First-principles data

BiAu2Er5 (space group No. 140) | DFT (r2SCAN) | hyperbolic bandwidth 0.00 eV | absorptive part ε_2 of the interband dielectric function averaged from 800 to 2500 nm 34
Y2PdPtIn4 (space group Amm2) | DFT (r2SCAN) | hyperbolic bandwidth 0.00 eV | absorptive part ε_2 of the interband dielectric function averaged from 800 to 2500 nm 29
GaCuCaSr (space group No. 38) | DFT (r2SCAN) | hyperbolic bandwidth 0.00 eV | absorptive part ε_2 of the interband dielectric function averaged from 800 to 2500 nm 21
SnPd4BaAs2 (space group No. 123) | DFT (r2SCAN) | hyperbolic bandwidth 0.00 eV | absorptive part ε_2 of the interband dielectric function averaged from 800 to 2500 nm 32
NbIr5 (space group Cmmm) | DFT (r2SCAN) | hyperbolic bandwidth 0.00 eV | absorptive part ε_2 of the interband dielectric function averaged from 800 to 2500 nm 69
Sn5Y2 (space group No. 59) | DFT (r2SCAN) | hyperbolic bandwidth 0.00 eV | absorptive part ε_2 of the interband dielectric function averaged from 800 to 2500 nm 49
Pd2SrSiAs (space group No. 107) | DFT (r2SCAN) | hyperbolic bandwidth 0.00 eV | absorptive part ε_2 of the interband dielectric function averaged from 800 to 2500 nm 20
C18H16BrS8 (space group No. 2) | r2SCAN+rVV10 | hyperbolic bandwidth 0.24 eV | absorptive part ε_2 of the interband dielectric function averaged from 800 to 2500 nm 0.29
KCo2As2 (space group I4/mmm) | DFT (r2SCAN) | hyperbolic bandwidth 0.01 eV | absorptive part ε_2 of the interband dielectric function averaged from 800 to 2500 nm 11
PuNi3-type Fe3Gd | DFT (r2SCAN) | hyperbolic bandwidth 0.00 eV | absorptive part ε_2 of the interband dielectric function averaged from 800 to 2500 nm 38
Sc2Pd3Si (space group P63/mmc) | DFT (r2SCAN) | hyperbolic bandwidth 0.00 eV | absorptive part ε_2 of the interband dielectric function averaged from 800 to 2500 nm 42
AlMn (space group No. 51) | DFT (r2SCAN) | hyperbolic bandwidth 0.00 eV | absorptive part ε_2 of the interband dielectric function averaged from 800 to 2500 nm 38
RhBa2C2 (space group No. 164) | DFT (r2SCAN) | hyperbolic bandwidth 0.00 eV | absorptive part ε_2 of the interband dielectric function averaged from 800 to 2500 nm 4.0
Zn5Pd2Mg (space group No. 55) | DFT (r2SCAN) | hyperbolic bandwidth 0.00 eV | absorptive part ε_2 of the interband dielectric function averaged from 800 to 2500 nm 22
AuPdSrBa (space group No. 38) | DFT (r2SCAN) | hyperbolic bandwidth 0.00 eV | absorptive part ε_2 of the interband dielectric function averaged from 800 to 2500 nm 17
Ag3LaCa2 (space group No. 123) | DFT (r2SCAN) | hyperbolic bandwidth 0.00 eV | absorptive part ε_2 of the interband dielectric function averaged from 800 to 2500 nm 29
SnSc2C (space group No. 166) | DFT (r2SCAN) | hyperbolic bandwidth 0.42 eV | absorptive part ε_2 of the interband dielectric function averaged from 800 to 2500 nm 11
Cu2ScKP2 (space group No. 164) | DFT (r2SCAN) | hyperbolic bandwidth 0.35 eV | absorptive part ε_2 of the interband dielectric function averaged from 800 to 2500 nm 1.4
Sn4Ga3In8 (space group No. 115) | DFT (r2SCAN) | hyperbolic bandwidth 0.00 eV | absorptive part ε_2 of the interband dielectric function averaged from 800 to 2500 nm 113
In4GaSn2 (space group R-3m) | DFT (r2SCAN) | hyperbolic bandwidth 0.00 eV | absorptive part ε_2 of the interband dielectric function averaged from 800 to 2500 nm 69
Zn12Ag3Hf (space group No. 123) | DFT (r2SCAN) | hyperbolic bandwidth 0.00 eV | absorptive part ε_2 of the interband dielectric function averaged from 800 to 2500 nm 59
BaIn6Sn (space group P4/mmm) | DFT (r2SCAN) | hyperbolic bandwidth 0.00 eV | absorptive part ε_2 of the interband dielectric function averaged from 800 to 2500 nm 31
Nb4Mo3Ir (space group Pmmm) | DFT (r2SCAN) | hyperbolic bandwidth 0.00 eV | absorptive part ε_2 of the interband dielectric function averaged from 800 to 2500 nm 54
Ti6C3O2N (space group No. 12) | DFT (r2SCAN) | hyperbolic bandwidth 0.00 eV | absorptive part ε_2 of the interband dielectric function averaged from 800 to 2500 nm 33